Simulation summary

rock-salt zinc monoxide
functional: r2SCAN+rVV10
formation energy: -1.6 eV/atom
measured: ZnO (P63mc): formation enthalpy = -85 kcal/mol (298 K)

TiNbMn$_4$Sb$_2$ (P4/mmm)
functional: DFT-r2SCAN
formation energy: -0.1 eV/atom